Calculated properties

Zn3Ni2Ca (P6/mmm) was studied in r²SCAN, where its unit cell volume equals 277.2 Å³, its number of formula units Z equals 3 and its volume per atom equals 15.40 Å³.

Within r2SCAN+rVV10, Li5PO (P21/m) is found to have a conventional cell volume of 161.6 Å³ and a number of formula units Z of 2.

TaVMoP3 (P-6) was studied in PET-OMAD-S (machine-learned potential), where its unit-cell volume (Z = 1) equals 84.81 Å³ and its volume per atom equals 14.14 Å³.

CoCuSn2 (P-3m1) was studied in r²SCAN, where its volume of the unit cell (4 atoms) equals 70.30 Å³.

Within GGA-PBEsol, lanthanum cobaltite (LaCoO3) (R-3c) is found to have a cell volume (hexagonal axes, 30 atoms) of 323.8 Å³.

Within SevenNet-0 (machine-learned potential), GaZn2AgO4 (I-42m) is found to have a unit cell volume (16 atoms) of 211.3 Å³.

Within r2SCANh, MgSnAsP (I212121) is found to have a cell volume (16 atoms) of 417.6 Å³.

WCdSr2O6 (P21/c) was studied in HSE, where its volume of the unit cell (20 atoms) equals 272.8 Å³ and its volume per atom equals 13.64 Å³.

Within GGA-PBE, PrFe4P6 (C2/c) is found to have a volume of the unit cell of 618.2 Å³ and a number of formula units Z of 4.

PbLa (Pm-3m) was studied in r²SCAN, where its unit cell volume (2 atoms) equals 65.18 Å³.

Within GGA-PBE, B2 MgAg (Pm-3m) is found to have a unit-cell volume (2 atoms) of 37.02 Å³ and a volume per atom of 18.51 Å³.

Zn2MgS3 (Cmc21) was studied in SevenNet-l3i5 (machine-learned potential), where its volume of the conventional unit cell equals 508.9 Å³ and its number of atoms in the cell equals 24.